{"formula": "Rb2U2HfSe6", "sg": "C2/m", "xc": "HSE06", "calculated band gap Eg [eV]": 0.96}